According to HSE06, the (100) surface plane of Bi₇O₅F₁₁ (space group C2) (outermost layer F, subsurface BiF, from the bulk band edges) has a valence band maximum below the vacuum level of 7.7 eV.
At the r²SCAN level, the (10-10) surface plane of VBeLa₃S₇ (space group P6₃) (outermost layer La, subsurface S, S and BeS, from the bulk band edges) shows a valence band maximum below the vacuum level of 2.5 eV.
According to r²SCAN, the (102) surface plane of AgSrSeF (space group P4/nmm) (outermost layer AgF, subsurface Se, from the bulk band edges) has a valence band maximum below the vacuum level of 4.6 eV.
According to r²SCAN, the (13-3) surface plane of SnLi₂S₃ (space group C2/c) has a valence band maximum below the vacuum level of 6.1 eV.
At the HSE06 level, the (01-12) surface of Sr3NiPtO6 (space group R-3c) (ending in O over Sr, from the bulk band edges) shows a valence band maximum below the vacuum level of 5.7 eV.